Simulation summary

At the r2SCAN+rVV10 level, glassy Ta0.63Si0.24Ti0.13O2.31 (remark: a learned potential made the glass) shows a S_vib(300 K) of 2.24 k_B per atom and a zero-point energy per atom of 79.4 meV/atom.
According to r2SCAN meta-GGA, La4Zn7Ge6 (#12) has an energy above the convex hull of 61 meV/atom, an atomisation energy per atom of 3.46 eV/atom, a DOS at EF of 0.35 per eV per atom, an unrenormalised electronic heat capacity coefficient of 14.1 mJ/(mol K²) and a density ρ of 6.75 g/cc.